Simulation summary

Crystal & Space group & Theory & Result \\
\hline
Ag2HgSe2 & P21/c & r2SCAN, harmonic, at constant volume & harmonic heat capacity at 298 K by r2SCAN 121.5 J/(mol K) \\
tetragonal CaMg6ZnO8 & No. 123 & DFT-r2SCAN & isochoric heat capacity (50 K) 18 J/(mol K); isochoric heat capacity (100 K) 96 J/(mol K); isochoric heat capacity (200 K) 240 J/(mol K); isochoric heat capacity (298 K) 310 J/(mol K); isochoric heat capacity (600 K) 373 J/(mol K); isochoric heat capacity (1000 K) 389 J/(mol K) \\